DFT results

Task: estimate the DFT-r2SCAN result for Sc<sub>6</sub>FeTe<sub>2</sub> (space group P-62m, No. 189).
Answer: unit cell volume (Z = 1) 198.4 Å³

Q: What does DFT-r2SCAN give for LaZn2Al2 (space group I4/mmm)?
A: The unit cell volume is 196.8 Å³, the number of formula units Z is 2 and the volume per atom is 19.68 Å³.

Q: What does DFT-PBEsol give for AlBN2 (space group R3m)?
A: The unit cell volume (hexagonal axes, Z = 3) is 98.36 Å³.

Task: estimate the AM05 result for K<sub>2</sub>Ce(PO<sub>4</sub>)<sub>2</sub> (space group I4<sub>1</sub>/amd, No. 141).
Answer: unit cell volume 840.8 Å³, number of formula units Z 4 and volume per atom 16.17 Å³

Task: estimate the DFT-HSE06 result for LiCuH (space group P4/mmm, No. 123).
Answer: unit cell volume (Z = 1) 28.57 Å³

Task: estimate the DFT-r2SCAN result for GaCr2Te4 (space group Fd-3m).
Answer: unit cell volume 1538 Å³ and number of atoms in the cell 56

Task: estimate the DFT-PBEsol result for ReTiB<sub>2</sub> (space group Amm2, No. 38).
Answer: unit cell volume 78.42 Å³, number of atoms in the cell 8 and volume per atom 9.803 Å³

Task: estimate the PET-OMAD-S (machine-learned potential) result for Ga6AlN2As5 (space group Cm).
Answer: unit cell volume (Z = 2) 525.1 Å³

Q: What does r²SCAN+rVV10 give for C<sub>11</sub>H<sub>19</sub>Cl<sub>2</sub>FeN<sub>2</sub>PS (space group P-1, No. 2)?
A: The unit cell volume is 768.9 Å³ and the number of formula units Z is 2.

Q: What does MACE-MPA-0 (machine-learned potential) give for CdAl<sub>4</sub>As<sub>4</sub>Se (space group Cm, No. 8)?
A: The unit cell volume (Z = 2) is 488.3 Å³.

Q: What does DFT-PBEsol give for TiVCSi (space group Pmm2, No. 25)?
A: The unit cell volume (8 atoms) is 98.93 Å³ and the volume per atom is 12.37 Å³.

Q: What does MACE-MPA-0 (machine-learned potential) give for RuNiAl<sub>2</sub> (space group P4/mmm, No. 123)?
A: The unit cell volume (4 atoms) is 51.62 Å³.

Q: What does r²SCAN+U give for inverse spinel MgGa2O4 (space group Imma)?
A: The unit cell volume (28 atoms) is 282.5 Å³.

Task: estimate the DFT-r2SCAN result for PbMn<sub>2</sub>F<sub>6</sub> (space group P-31m, No. 162).
Answer: unit cell volume (Z = 1) 139.0 Å³

Task: estimate the optPBE-vdW result for HfZrNiGa<sub>3</sub> (space group R3m, No. 160).
Answer: unit cell volume (hexagonal axes, 18 atoms) 294.5 Å³ and volume per atom 16.36 Å³

Task: estimate the DFT-PBEsol result for Pd2Au8InSn (space group P-1).
Answer: unit cell volume (Z = 1) 206.6 Å³

Q: What does DFT-r2SCAN give for Ga<sub>5</sub>P<sub>6</sub>H<sub>3</sub> (space group P1, No. 1)?
A: The unit cell volume is 250.5 Å³ and the number of formula units Z is 1.

Q: What does PET-MAD-S 1.6 (machine-learned potential) give for Fr<sub>2</sub>Na<sub>3</sub>LiP<sub>2</sub> (space group Pm, No. 6)?
A: The unit cell volume is 244.8 Å³ and the number of atoms in the cell is 8.

Task: estimate the r²SCAN+rVV10 result for Rb5LaO4 (space group Pmmn).
Answer: unit cell volume (Z = 2) 516.2 Å³

Q: What does PET-OMAD-S (machine-learned potential) give for caesium hexafluoronickelate(IV) (Cs<sub>2</sub>NiF<sub>6</sub>) (space group Fm-3m, No. 225)?
A: The unit cell volume (36 atoms) is 694.2 Å³.

Task: estimate the DFT-PBEsol result for chalcopyrite AgInSe2 (space group I-42d).
Answer: unit cell volume (Z = 4) 436.5 Å³

Task: estimate the DFT-r2SCAN result for CdPt(CN)4 (space group Immm).
Answer: unit cell volume (20 atoms) 363.8 Å³ and volume per atom 18.19 Å³

Task: estimate the EAM (force field) result for Ta<sub>3</sub>Co<sub>8</sub>Al (space group C2/m, No. 12).
Answer: unit cell volume 303.6 Å³ and number of formula units Z 2

Q: What does DFT-PBEsol give for LiZrNO (space group Pmmn, No. 59)?
A: The unit cell volume (Z = 2) is 86.15 Å³.